Calculated properties

orthorhombic MgSe (Pmmn) by r2SCAN meta-GGA -> cell volume 338.0 Å³, number of atoms in the cell 12, volume per atom 28.17 Å³
monoclinic Li2In2GeS6 (Cc) by r2SCAN+rVV10 -> cell volume (44 atoms) 986.5 Å³
tetragonal CrB by DFT (PBEsol) -> cell volume 130.0 Å³, number of formula units Z 8
monoclinic ScOF by r2SCAN+D4 -> cell volume 136.2 Å³, number of formula units Z 4, volume per atom 11.35 Å³
orthorhombic YCoGe2 (Cmcm) by r2SCAN meta-GGA -> cell volume 280.2 Å³, number of formula units Z 4
orthorhombic Sc2MnS (Cmcm) by DFT (PBEsol) -> cell volume (Z = 4) 273.9 Å³
hexagonal Ti4GaC2Bi (P-6m2) by RPBE -> cell volume (8 atoms) 122.3 Å³
tetragonal Sc2MgCo2 (P4/mbm) by r2SCAN meta-GGA -> cell volume (Z = 2) 174.1 Å³, volume per atom 17.41 Å³
monoclinic ZrI4 (P2/c) by PBE+D3(BJ) (remark: doubtful) -> cell volume 398.0 Å³, number of formula units Z 2, volume per atom 39.80 Å³
CdTeSe2 (C2/m) by DFT-LDA -> cell volume (Z = 2) 197.9 Å³, volume per atom 24.73 Å³
Sc2HfO5 (P-1) by r2SCAN meta-GGA -> cell volume 196.8 Å³, number of atoms in the cell 16, volume per atom 12.30 Å³
calcite-type NiCO3 by MACE-MPA-0 (machine-learned potential) (remark: not the ground state) -> cell volume (hexagonal axes, 30 atoms) 275.3 Å³
InGa2As2Sb (Imm2) by DFT (PBE) -> cell volume (Z = 2) 334.1 Å³, volume per atom 27.84 Å³
tetragonal Zr2Rh5InB2 (P4/mbm) by r2SCAN meta-GGA -> cell volume (20 atoms) 281.4 Å³
orthorhombic Ag2Te (Cmcm) by DFT (PBE) -> cell volume (12 atoms) 338.4 Å³, volume per atom 28.20 Å³
hexagonal LiBC (P-6m2) by HSE06 hybrid DFT -> cell volume 22.88 Å³, number of atoms in the cell 3, volume per atom 7.626 Å³
La7Ir3 (P63mc) by r2SCAN meta-GGA -> cell volume 591.0 Å³, number of formula units Z 2
tetragonal Cs2Sr2PAs (P4mm) by DFT (PBEsol) -> cell volume (6 atoms) 232.2 Å³
NaReO3 (P-1) by r2SCAN meta-GGA -> cell volume (10 atoms) 126.3 Å³
orthorhombic NaZn2AlSe4 (Aem2) by N12 -> cell volume 776.9 Å³, number of formula units Z 4
PtSnSeS2 (C2/m) by r2SCAN+rVV10 -> cell volume (Z = 4) 491.6 Å³
trigonal In2PSb (P3m1) by r2SCAN meta-GGA -> cell volume 121.2 Å³, number of formula units Z 1
hexagonal Zr5Zn (P-62m) by r2SCAN meta-GGA -> cell volume 131.1 Å³, number of atoms in the cell 6
vacancy-ordered double perovskite Cs2PtCl6 by r2SCAN+rVV10 -> cell volume (Z = 4) 1042 Å³, volume per atom 28.94 Å³